First-principles data

Cu<sub>3</sub>O<sub>4</sub> (I4<sub>1</sub>/a, no. 88)
functional: r2SCAN+DMFT at 600 K, paramagnetic
largest instantaneous local moment along one axis by DMFT: 0.89 μB

Na<sub>2</sub>AgF<sub>4</sub> (P2<sub>1</sub>/c, no. 14)
functional: r2SCAN+DMFT at 600 K, paramagnetic
largest instantaneous local moment along one axis by DMFT: 0.95 μB
paramagnet's largest lasting local moment along one axis by DMFT: 0.88 μB
gap of the paramagnet by DMFT: 4.7 eV

Mn<sub>4</sub>N<sub>3</sub> (I4/mmm, no. 139)
functional: r2SCAN+DMFT at 600 K, paramagnetic
largest instantaneous local moment along one axis by DMFT: 3.61 μB
paramagnet's largest lasting local moment along one axis by DMFT: 3.36 μB
paramagnet's gap by DMFT: 0.0 eV